Simulation summary

* La2 Ni1 Zn5 (No. 11): DFT-PBE unit cell volume (Z = 2) 313.3 Å³
* B1 ScN: SCAN unit cell volume (Z = 4) 91.15 Å³
* Ge1 Sn1 (No. 216): DFT-r2SCAN unit cell volume 230.2 Å³, number of formula units Z 4
* C2 Sc2 V1 (No. 15): PET-MAD-S 1.6 (machine-learned potential) unit cell volume 271.8 Å³, number of formula units Z 4, volume per atom 13.59 Å³